Calculated properties

According to r2SCAN meta-GGA, rhombohedral Bi2 Cd1 O6 Rh1 [R3, rhombohedral] has an energy above hull of 67 meV/atom, a cohesive energy of 3.94 eV/atom, a states at Fermi level of 0.17 per eV per atom, an unenhanced Sommerfeld coefficient of 3.9 mJ/(mol K²), a density of 8.84 g/cm³ and a formation energy with spin-orbit coupling of -1.036 eV/atom.
At the r2SCAN meta-GGA level, Sr2Cu2Zn3 [C2/m] shows an energy above hull of 27 meV/atom, a cohesive energy of 2.43 eV/atom, a states at Fermi level of 0.50 per eV per atom, an unenhanced Sommerfeld coefficient of 8.33 mJ/(mol K²) and a density of 5.63 g/cm³.
According to r2SCAN meta-GGA, Pt8Ga3Ge [Pm] has an energy above hull of 28 meV/atom, a cohesive energy of 5.34 eV/atom, a states at Fermi level of 0.32 per eV per atom, an unenhanced Sommerfeld coefficient of 8.9 mJ/(mol K²), a density of 16.97 g/cm³ and a formation energy with spin-orbit coupling of -0.476 eV/atom.
At the r2SCAN meta-GGA level, hexagonal Al1 C2 Sn1 Ti4 [P-6m2, hexagonal] shows an energy above hull of 28 meV/atom, a cohesive energy of 5.89 eV/atom, a states at Fermi level of 0.35 per eV per atom, an unenhanced Sommerfeld coefficient of 6.72 mJ/(mol K²), a density of 5.22 g/cm³ and a formation energy with spin-orbit coupling of -0.791 eV/atom.